Computed values

DFT-HSE06 gives TlCrBr4 [C2/c, No. 15] a magnitude of the largest Cr magnetic moment within atomic spheres of 2.90 μ_B.
DFT-HSE06 predicts that RbHfH2Cl8 [P-1] has a magnitude of the largest Cl magnetic moment within atomic spheres of 0.38 μ_B.
DFT-HSE06 predicts that CaBi2MnO6 [R3] has a magnitude of the largest Mn magnetic moment within atomic spheres of 2.65 μ_B.
DFT-HSE06 predicts that Ba2NbVO6 [I4/mmm] has a magnitude of the largest V magnetic moment within atomic spheres of 1.51 μ_B.